{"formula": "scandium orthoaluminate", "sg": "R-3, no. 148", "xc": "DFT-r2SCAN", "energy of formation [eV per atom]": -3.51}
{"formula": "Li3Ni5FeO9", "sg": "C2/m", "xc": "r2SCAN+U, harmonic", "mean phonon frequency by r2SCAN+U [cm⁻¹]": 345, "top of the phonon spectrum by r2SCAN+U [cm⁻¹]": 589, "zero-point energy by r2SCAN+U [meV per atom]": 64.1}
{"formula": "AlB2N3", "sg": "I-4m2", "case": "-1.6% biaxial strain in the (001) plane", "xc": "revPBE", "calculated band gap [eV]": 3.09}
{"formula": "Cu2NpSi2", "sg": "I4/mmm, no. 139", "case": "spin polarization neglected", "xc": "DFT-r2SCAN", "density [g/cm³]": 9.19, "cohesive energy [eV/atom]": 4.37, "states at Fermi level [per eV per atom]": 1.71}
{"formula": "alpha-ThSi2-type LaSi2", "sg": "I41/amd", "xc": "PET-OMAD-S (machine-learned potential)", "energy of formation [eV per atom]": -0.62, "observed": "formation enthalpy = -44.4 kcal/mol (298 K)"}
{"formula": "lead(II) zirconate", "sg": "P4mm, no. 99", "xc": "DFT-PBEsol", "lowest optical phonon at the zone centre (negative if imaginary) [cm⁻¹]": -56.97}
{"formula": "Tl2Pt", "sg": "I4/mcm, no. 140", "case": "neutral Tl antisite on the Pt site (Tl_Pt), Tl-rich environment, 24 atoms per supercell", "xc": "DFT-r2SCAN", "defect formation energy [eV]": 1.10}
{"formula": "RuRbO4", "sg": "Pnma, no. 62", "xc": "DFT-HSE06", "mean altermagnetic splitting in HSE06 [eV]": 0.000}
{"formula": "Pd2PtMnFe4", "sg": "Pmmm, no. 47", "case": "(2+2) SL", "xc": "DFT-PBEsol", "remark": "doubtful", "net moment [μB per atom]": 1.71}
{"formula": "RhTeCl", "sg": "Pmmn, no. 59", "xc": "vdW-DF-cx", "barrier to sliding [meV/Å²]": 6.94, "barrier to sliding, at the harder gap if there are two [meV/Å²]": 6.94}
{"formula": "PbSr3Te4", "sg": "Pm-3m, no. 221", "xc": "WC", "hole mass (harmonic mean over directions) [m_e]": 0.384}
{"formula": "Ga2BaSe4", "sg": "Cccm, no. 66", "xc": "DFT-PBE", "energy of formation [eV per atom]": -1.10}
{"formula": "Hf2Mg3O7", "sg": "P-1, no. 2", "xc": "HSEsol", "net moment [μB per atom]": 0.00}
{"formula": "TaZrGdB6", "sg": "P63/mmc, no. 194", "xc": "DFT-r2SCAN", "largest atomic moment [μB]": 6.93, "magnetisation [T]": 0.87, "size of the spin polarisation at Fermi level [%]": 14, "lead of parallel spins over the best other order [meV per magnetic atom]": 3}
{"formula": "ScNaS2", "sg": "R-3m, no. 166", "xc": "DFT (LDA)", "lowest optical phonon at the zone centre (negative if imaginary) [cm⁻¹]": 152.3}
{"formula": "CaZnF4", "sg": "I41/a", "xc": "DFT-HSE06", "calculated least direct gap [eV]": 7.84}
{"formula": "In8RhLu2", "sg": "P4/mmm, no. 123", "xc": "DFT-r2SCAN", "shear modulus [GPa]": 30.8, "Young's modulus [GPa]": 81}
{"formula": "ThNiSe", "sg": "P63/mmc, no. 194", "xc": "DFT-r2SCAN", "density [g/cm³]": 10.52, "energy above competing phases [meV/atom]": 186, "cohesive energy [eV/atom]": 5.45, "states at Fermi level [per eV per atom]": 0.17}
{"formula": "zinc-doped GaAs with a dopant concentration of 10^19.3 cm⁻³, grown at 900 °C and anion share 0.7", "xc": "VASP (PBEsol with hybrid band edges)", "log10 of the holes per cm³": 19.30, "supersaturation [eV]": -0.475}
{"formula": "CsCuCl3", "sg": "R-3", "xc": "r2SCAN+rVV10", "largest atomic moment [μB]": 0.54, "magnetisation [T]": 0.00, "lead of parallel spins over the best other order [meV per magnetic atom]": -8, "observed": "CsCuCl3 (phase not stated): ordered moment = 0.58 μB (for Cu, 4.2 K, neutron diffraction)"}
{"formula": "MoTaHf", "sg": "I4mm, no. 107", "xc": "PBEsol with the coupling to phonons", "Sommerfeld coefficient γ [mJ/(mol K²)]": 16.01}
{"formula": "Sn2AuPd2Cu", "sg": "P-3m1, no. 164", "case": "under 5 GPa", "xc": "optB88-vdW", "calculated band gap [eV]": 0.00}
{"formula": "BiB3S6", "sg": "P-6c2, no. 188", "xc": "DFT-HSE06", "calculated band gap [eV]": 2.41}
{"formula": "Fe2Na3N4", "sg": "P-1, no. 2", "xc": "PBEsol+DMFT at 600 K, paramagnetic", "mass enhancement by DMFT": 1.7, "electronic heat capacity coefficient γ by DMFT, per formula unit [mJ/(mol K²)]": 25.7, "largest instantaneous local moment along one axis by DMFT [μB]": 2.08, "paramagnet's largest lasting local moment along one axis by DMFT [μB]": 0.9, "paramagnet's gap by DMFT [eV]": 0.0}
{"formula": "hafnium trihydride", "sg": "Pm-3n, no. 223", "xc": "DFT-r2SCAN", "bulk modulus [GPa]": 158}
{"formula": "HfSrN2", "sg": "P4/nmm, no. 129", "xc": "DFT-HSE06", "calculated band gap [eV]": 2.60}
{"formula": "ScMgKN2", "sg": "P-4m2, no. 115", "xc": "GW (G0W0 from PBE)", "calculated band gap [eV]": 2.58}
{"formula": "ordered W0.25Mo0.75S2", "sg": "Pmm2, no. 25", "xc": "DFT (LDA)", "calculated widest gap near the Fermi level [eV]": 0.714, "calculated gap between filled and empty levels [eV]": 0.714}
{"formula": "C49 hafnium disilicide", "xc": "DFT-PBE", "density [g/cm³]": 7.92, "energy above competing phases [meV/atom]": -20, "cohesive energy [eV/atom]": 5.74, "states at Fermi level [per eV per atom]": 0.24, "observed": "density = 8.03 g/cm³ (theoretical density)"}
{"formula": "cubic perovskite caesium cadmium fluoride", "sg": "Pm-3m, no. 221", "xc": "revPBE", "mean electron mass [electron masses]": 0.43}
{"formula": "L12 Ir3Ta", "sg": "Pm-3m, no. 221", "xc": "DFT-r2SCAN", "phonon-limited resistivity at 300 K along the best direction in r2SCAN [μΩ cm]": 7.75, "ratio of the highest to the lowest resistivity by direction in r2SCAN": 1, "phonon-limited resistivity at 77 K by Ziman's formula in r2SCAN [μΩ cm]": 1.13, "rise of the phonon-limited resistivity with temperature at 300 K in r2SCAN [% per K]": 0.36, "Drude lifetime of the electrons at 300 K in r2SCAN [fs]": 21.8, "plasma energy in r2SCAN [eV]": 5.38}
{"formula": "ZnTe", "sg": "F-43m", "case": "(110) surface, 8.7 Å film", "xc": "bond-order (force field)", "surface energy [J/m²]": 0.74, "observed": "surface energy = 0.56 J/m² ((110) face, fracture energy, fracture experiments)"}